Computed values

In2NP (P3m1) was studied in DFT (PBE), where its unit cell volume equals 83.94 Å³, its number of formula units Z equals 1 and its volume per atom equals 20.99 Å³.
Within r2SCAN meta-GGA, In2Ga4As3Sb3 (P3m1) is found to have a conventional cell volume (12 atoms) of 332.7 Å³ and a volume per atom of 27.72 Å³.
YNiAl2 (Cmcm) was studied in PBE+D3, where its unit-cell volume equals 276.0 Å³, its number of formula units Z equals 4 and its volume per atom equals 17.25 Å³.
Within MS0, Pd5Au (P4/mmm) is found to have a cell volume V of 89.48 Å³, a number of atoms in the cell of 6 and a volume per atom of 14.91 Å³.
δ-AuSn was studied in DFT (PBEsol), where its volume of the unit cell (Z = 2) equals 90.27 Å³.
Within HSE06 hybrid DFT, Li3TaSe4 (P-43m) is found to have a cell volume (8 atoms) of 248.5 Å³.
zinc-blende SiGe was studied in PET-OMAD-S (machine-learned potential), where its volume of the unit cell equals 169.7 Å³ and its number of formula units Z equals 4.
Within PET-OMAD-S (machine-learned potential), RbBeSb (P-6m2) is found to have a volume of the conventional unit cell of 86.01 Å³ and a number of atoms in the cell of 3.
Within DFT (PBEsol), CsCl-type TiRu is found to have a unit cell volume of 28.24 Å³, a number of formula units Z of 1 and a volume per atom of 14.12 Å³.
Within PET-MAD-S 1.6 (machine-learned potential), LiAgF2 (P63/mmc) is found to have a unit cell volume (Z = 2) of 87.63 Å³.
ScBi3Se6 (P21/m) was studied in DFT (PBEsol), where its cell volume V (20 atoms) equals 535.2 Å³.
Within r2SCAN meta-GGA, LiBa7W8O32 (I-4) is found to have a cell volume V (96 atoms) of 1580 Å³.
Within r2SCAN meta-GGA, SnGeSe2 (Cm) is found to have a volume of the unit cell (8 atoms) of 207.9 Å³.
Within GFN1-xTB (tight binding), Ga2AlP2As (I-4m2) is found to have a cell volume of 269.4 Å³ and a number of formula units Z of 2.
SrMg3Zn2 (P6/mmm) was studied in r2SCAN meta-GGA, where its unit cell volume equals 424.3 Å³, its number of formula units Z equals 3 and its volume per atom equals 23.57 Å³.
Within SevenNet-0 (machine-learned potential), LaIrSi3 (I4mm) is found to have a unit-cell volume of 183.7 Å³ and a number of atoms in the cell of 10.
Mg2CdZnS4 (P-42m) was studied in r2SCAN meta-GGA, where its cell volume equals 180.0 Å³ and its number of formula units Z equals 1.
K2TaNbO6 (R3) was studied in DFT (PBEsol), where its unit cell volume (hexagonal axes) equals 451.2 Å³ and its number of formula units Z equals 3.
ScRuNiAl (F-43m) was studied in r2SCAN meta-GGA, where its cell volume V equals 225.8 Å³, its number of atoms in the cell equals 16 and its volume per atom equals 14.12 Å³.
GdCuGe (P63/mmc) was studied in r2SCAN meta-GGA, where its unit cell volume (Z = 2) equals 117.4 Å³ and its volume per atom equals 19.57 Å³.
rock-salt BaTe (Fm-3m) was studied in DFT (PBEsol), where its unit cell volume (8 atoms) equals 334.6 Å³.
Within SevenNet-l3i5+D3(BJ) (machine-learned potential), Mg3H4O5 (P-3m1) is found to have a volume of the unit cell of 99.06 Å³, a number of atoms in the cell of 12 and a volume per atom of 8.255 Å³.
Cs2RbScF6 (Fm-3m) was studied in r2SCAN meta-GGA, where its conventional cell volume (Z = 4) equals 823.2 Å³ and its volume per atom equals 20.58 Å³.
Within PBE+U, Cs3CoF5 (P4/mbm) is found to have a volume of the conventional unit cell (Z = 2) of 433.6 Å³.
Within DFT (PBE), PbSiO4 (F-43m) is found to have a unit-cell volume (24 atoms) of 595.4 Å³.
La3SnO2 (I4/mmm) was studied in SOGGA11, where its unit-cell volume equals 280.0 Å³ and its number of atoms in the cell equals 12.
Within DFT (PBEsol), MgHgTe2 (Fdd2) is found to have a unit-cell volume of 1085 Å³, a number of formula units Z of 8 and a volume per atom of 33.89 Å³.
wurtzite InSb was studied in r2SCAN meta-GGA, where its conventional cell volume equals 141.0 Å³ and its number of atoms in the cell equals 4.
AlB2-type VB2 was studied in DFT (PBE), where its unit cell volume (Z = 1) equals 23.66 Å³.
Sc2TaBiO8 (I-4) was studied in r²SCAN+rVV10, where its unit cell volume equals 269.7 Å³ and its number of formula units Z equals 2.
Te3S (P3121) was studied in r²SCAN+rVV10, where its cell volume V (Z = 3) equals 376.8 Å³.
Within r²SCAN+rVV10, BaPbAsCl (Pmm2) is found to have a unit-cell volume of 129.7 Å³, a number of atoms in the cell of 4 and a volume per atom of 32.43 Å³.